SevenNet-0 (machine-learned potential) predicts that rhombohedral FeNiTi₂O₆ [R3, no. 146] has a volume of the conventional unit cell (hexagonal axes, 30 atoms) of 319.5 Å³.
r2SCAN+rVV10 predicts that rhombohedral AcPuSe₂ [R3̄m, no. 166] has a conventional cell volume (hexagonal axes) of 340.8 Å³, a number of formula units Z of 3 and a volume per atom of 28.40 Å³.
DFT-r2SCAN gives rhombohedral Ra₃Pr₄O₉ [R3, no. 146] a cell volume V (hexagonal axes) of 954.7 Å³, a number of formula units Z of 3 and a volume per atom of 19.89 Å³.
r2SCAN+SOC gives trigonal BaCaZn₂Ge₂ [P3̄m1, no. 164] a conventional cell volume of 146.2 Å³, a number of formula units Z of 1 and a volume per atom of 24.36 Å³.
DFT-PBE predicts that rutile-type SiO₂ has a conventional cell volume (Z = 2) of 48.32 Å³ and a volume per atom of 8.053 Å³.
MACE-MPA-0 (machine-learned potential) predicts that trigonal LiNbO₃ has a conventional cell volume (hexagonal axes, 30 atoms) of 335.5 Å³ and a volume per atom of 11.18 Å³.
r2SCAN+rVV10 predicts that monoclinic SiC₆As₂H₁₈Cl₄ [P2₁/c, no. 14] has a conventional cell volume of 703.1 Å³ and a number of atoms in the cell of 62.
PET-MAD-S 1.6 (machine-learned potential) gives trigonal NaCaScF₆ [P3, no. 143] a unit cell volume of 99.94 Å³, a number of atoms in the cell of 9 and a volume per atom of 11.10 Å³.
DFT (LDA) predicts that orthorhombic ScTaCd₂As₂ [F222, no. 22] has a unit cell volume of 433.4 Å³ and a number of atoms in the cell of 24.
r2SCAN+rVV10 gives Ge4Se3S [P63mc] a volume of the unit cell of 739.8 Å³, a number of atoms in the cell of 32 and a volume per atom of 23.12 Å³.
r2SCAN+SOC predicts that Ta4W [I4/m] has a unit-cell volume of 175.9 Å³ and a number of formula units Z of 2.
SevenNet-l3i5 (machine-learned potential) gives tetragonal TiZr₂O₆ [I4/mmm, no. 139] a conventional cell volume (18 atoms) of 193.5 Å³ and a volume per atom of 10.75 Å³.
r2SCAN+SOC predicts that hexagonal Pd₂AgZn₆ [P6̄2m, no. 189] has a conventional cell volume of 131.3 Å³, a number of atoms in the cell of 9 and a volume per atom of 14.59 Å³.
DFT-PBE gives Zr3TiO8 [C222] a unit-cell volume of 332.7 Å³ and a number of formula units Z of 2.
rVV10 gives monoclinic Sn₂MnSe₃S₃ [Cm, no. 8] a volume of the conventional unit cell of 425.9 Å³ and a number of atoms in the cell of 18.
DFT-r2SCAN gives orthorhombic Mn₅Fe₂S₈ [Aea2, no. 41] a conventional cell volume (60 atoms) of 1280 Å³ and a volume per atom of 21.33 Å³.